ZrCuPS (P3m1) was studied in HSE06, on the structure from r2SCAN, of the electrons alone, at long wavelengths, where its HSE06 birefringence equals 0.589 and its index of refraction calculated with HSE06 equals 3.796. Within DFT-r2SCAN, Na2GeO3 (Cmc21) is found to have an effective mass of holes in the a direction of 3.3 m₀, a hole effective mass along [001] of 4.0 m₀ and a hole mass along the b-axis of 6.7 m₀. Within DFT-r2SCAN, BaMgZn2Ga2 (P-3m1) is found to have a maximum ρλ over the transport axes of 20.3 ×10⁻¹⁶ Ω m². Within r2SCAN + spin-orbit coupling, CB electrons in Sm2(CN2)3 (C2/m, #12) is found to have a Seebeck coefficient at 900 K and a carrier concentration of 1e+18 cm⁻³ of -693 μV K⁻¹, a Seebeck coefficient at 900 K and a carrier concentration of 1e+19 cm⁻³ of -495 μV K⁻¹, a Seebeck coefficient at 900 K and a carrier concentration of 1e+20 cm⁻³ of -296 μV K⁻¹ and a Seebeck coefficient at 900 K and a carrier concentration of 1e+21 cm⁻³ of -101 μV K⁻¹.